Calculated properties

Ga1 Y1 Zr2 in No. 63 by r2SCAN meta-GGA → total magnetic moment per formula unit 0.00 μB
MnNiGa in P63/mmc by HSE06 hybrid DFT → total magnetic moment per formula unit 4.27 μB
Ruddlesden-Popper barium orthoplumbate by r2SCANh → total magnetic moment per formula unit 0.00 μB
Co1 Cu1 Ni1 in No. 107 by DFT (PBEsol) (remark: another spin order may be lower) → total magnetic moment per formula unit 2.17 μB
TiBe12 in I4/mmm by optB88-vdW → total magnetic moment per formula unit 0.00 μB
Fe1 Mg1 N1 Ni2 in No. 123 by DFT-LDA (remark: another spin order may be lower) → total magnetic moment per formula unit 1.47 μB
LaTa2O6 in Pmma by r2SCAN meta-GGA (remark: the magnetic order is undecided) → total magnetic moment per formula unit 0.29 μB
La4 Th1 Y1 in No. 194 by r2SCAN meta-GGA (remark: the magnetic order is undecided) → total magnetic moment per formula unit 0.44 μB
B1 Co1 W1 in No. 62 by r2SCAN meta-GGA → total magnetic moment per formula unit 0.00 μB
Y5Ga3 in P63/mcm by r2SCAN meta-GGA → total magnetic moment per formula unit 0.89 μB
Mg20 Sb13 in No. 2 by r2SCAN+rVV10 → total magnetic moment per formula unit 0.00 μB
Hf1 N3 W1 in No. 62 by r2SCAN meta-GGA → total magnetic moment per formula unit 0.00 μB